Computed values

1. manganese palladium silicide (MnPdSi) in Pnma, orthorhombic: r2SCAN mean atoms-in-molecules (AIM) charge on Mn 0.79 e, mean atoms-in-molecules (AIM) charge on Pd -0.91 e, mean atoms-in-molecules (AIM) charge on Si 0.13 e
2. PuRh2 in Fd-3m: r2SCAN ωp 3.72 eV, rms band velocity at the Fermi level 2.93 ×10⁵ m/s, interconnect figure of merit ρλ 13.2 ×10⁻¹⁶ Ω m², current spin polarization -30 %